First-principles data

Formula & Case & Method & Remark & Defect formation energy ΔH$_{D}$,q (q = +2, E$_{F}$ = E$_{V}$) [eV] & Defect formation energy ΔH$_{D}$,q (q = -1, E$_{F}$ = E$_{V}$) [eV] & Defect formation energy ΔH$_{D}$,q (q = -2, E$_{F}$ = E$_{V}$) [eV] \\
\hline
double perovskite La$_{2}$MgGeO$_{6}$ & Ni dopant on a Mg site, Δμ at the growth limit of lowest defect ΔH$_{f}$ & r2SCAN with HSE06 band edges & further charges may be stable & -3.01 & 5.15 & 9.91 \\